Q: What does r²SCAN + SOC give for ordered Cd0.2Zn0.8Te in P3m1?
A: The undoped Seebeck coefficient with scattering by density of states (600 K) is -912 μV/K and the undoped Seebeck coefficient with scattering by density of states (900 K) is -616 μV/K.

Q: What does HSE06 + SOC give for SnP2Se3S3 in R3?
A: The undoped Seebeck coefficient with scattering by density of states (900 K) is -768 μV/K.

Task: estimate the r²SCAN + SOC result for Nb7LaO12 in P2_1/c (remark: The undoped crystal's own electrons and holes change the coefficient by 10 μV/K or more up to 10¹⁹ per cm³ at 600 K and up to 10²⁰ at 900 K, and the second set's often at heavier doping and lower temperature too. Those values hang on the gap, and on giving electrons and holes the same relaxation time. r2SCAN usually makes a gap too narrow. In the DFT code and without spin-orbit coupling, HSE06 gives these bands a gap of 1.21 eV).
Answer: undoped Seebeck coefficient with scattering by density of states (300 K) 385 μV/K, undoped Seebeck coefficient with scattering by density of states (600 K) 137 μV/K and undoped Seebeck coefficient with scattering by density of states (900 K) 69 μV/K

Task: estimate the r²SCAN + SOC result for ordered In0.875Ga0.125P in F-43m (remark: The undoped crystal's own electrons and holes change the coefficient by 10 μV/K or more up to 10¹⁸ per cm³ at 900 K, and the second set's often at heavier doping and lower temperature too. Those values hang on the gap, and on giving electrons and holes the same relaxation time. r2SCAN usually makes a gap too narrow. HSE06 gives these bands a gap of 1.42 eV).
Answer: undoped Seebeck coefficient with scattering by density of states (600 K) -832 μV/K and undoped Seebeck coefficient with scattering by density of states (900 K) -542 μV/K

Q: What does r²SCAN + SOC give for Sn5SrBa4O15 in P4/mmm?
A: The undoped Seebeck coefficient with scattering by density of states (900 K) is -861 μV/K.

Task: estimate the r²SCAN + SOC result for tungsten diselenide (WSe2) in P6_3mc (remark: The undoped crystal's own electrons and holes change the coefficient by 10 μV/K or more up to 10¹⁸ per cm³ at 900 K, and the second set's often at heavier doping and lower temperature too. Those values hang on the gap, and on giving electrons and holes the same relaxation time. r2SCAN usually makes a gap too narrow. HSE06 gives these bands a gap of 1.46 eV).
Answer: undoped Seebeck coefficient with scattering by density of states (600 K) 471 μV/K and undoped Seebeck coefficient with scattering by density of states (900 K) 321 μV/K

Task: estimate the HSE06 + SOC result for antimony selenide (Sb2Se3) in Fdd2.
Answer: undoped Seebeck coefficient with scattering by density of states (300 K) -312 μV/K, undoped Seebeck coefficient with scattering by density of states (600 K) -194 μV/K and undoped Seebeck coefficient with scattering by density of states (900 K) -143 μV/K

Q: What does HSE06 + SOC give for SrCaP2 in P-62m?
A: The undoped Seebeck coefficient with scattering by density of states (600 K) is -130 μV/K and the undoped Seebeck coefficient with scattering by density of states (900 K) is 46 μV/K.